First-principles data

Within r²SCAN+D4, GeSbZr (P4/nmm) is found to have a highest plasma frequency of any direction of 5.24 eV, a resistivity times mean free path of 18.7 10⁻¹⁶ Ω m², a resistivity times mean free path, along the best axis of 13.8 10⁻¹⁶ Ω m² and a resistivity times mean free path, along the worst axis of 62.9 10⁻¹⁶ Ω m².
strontium monoaluminate (P2₁/m) was studied in SevenNet-l3i5+D3(BJ) (machine-learned potential) (remark: without LO-TO splitting), where its top optical phonon equals 690 cm-1.
Within r2SCAN, B2 caesium auride is found to have a highest polar longitudinal frequency of 74 cm-1.
Am₂O₆Pu (P3̄m1) was studied in r²SCAN+U, where its electrons per atom (filled shells, Pu 6d) equals 1.3, its band centre from the Fermi level (filled shells, Pu 6d) equals -4.31 eV, its electrons per atom (filled shells, Pu 5f) equals 4.7, its band centre from the Fermi level (filled shells, Pu 5f) equals -1.94 eV, its electrons per atom (filled shells, Am 6d) equals 1.2 and its band centre from the Fermi level (filled shells, Am 6d) equals -4.24 eV.
Within HSE03, TiVO4 (Pmc21) (+1.5% biaxial strain in the (001) plane) is found to have a largest spin moment on one atom of 1.047 μB.
Within PBE0, lithium tetraselenophosphate (I4̄2m) is found to have a volume of 22.9 Å³/atom.
Antisite tin on the sulfur sublattice (SnS) in S₄SnSr₂ (Ama2) (8c (0.05, 0.27, 0.16)) was studied in r²SCAN+rVV10 with HSE06 band edges, where its unpaired electrons (charge +3) equals 1, its unpaired electrons (charge +2) equals 0.00, its unpaired electrons (charge 0) equals 0.00, its unpaired electrons (charge -1) equals 1 and its unpaired electrons (charge -2) equals 0.00.
AgCaSrZn (F4̄3m) was studied in r2SCAN, where its energy of formation equals -0.20 eV/atom.
In₂Se₃TeZn (P1) was studied in r²SCAN+rVV10 and r²SCAN, where its largest shear thickness coupling k2 equals 1.8 %, its largest clamped film e31f equals 0.22 C/m² and its largest harvesting figure equals 0.48 GPa.
Within LDA, Al₂VZr (P4/mmm) is found to have a density of states within about 0.2 eV of the Fermi level of 0.705 states/eV per atom.
TaNbWMo (F-43m) was studied in r2SCAN, where its calculated band gap equals 0.00 eV.
CeLi₄Sc₃Se₈ (R3̄m) was studied in r2SCAN, where its net moment equals 0.06 μB/atom.
Within TASK, CsMgSb (P4/nmm) is found to have a calculated smallest direct gap of 2.398 eV.
Within vdW-DF-cx, hafnium(IV) telluride (P3̄m1) is found to have an energy of formation of -0.81 eV/atom.
ordered Rh₂ZnSn₀.₅Si₀.₅ (P4/mmm) was studied in r2SCAN, where its nearest neighbours (Rh–Si) equals 2.54 Å, its nearest neighbours (Rh–Zn) equals 2.54 Å and its nearest neighbours (Rh–Sn) equals 2.72 Å.
Within r²SCAN+rVV10 with HSE06 band edges, KDyS₂(101̄4) on SrTiO₃(110) (remark: 4f levels left out) is found to have a valence offset (film less substrate) of 1.97 eV and a conduction offset (film less substrate) of 1.80 eV.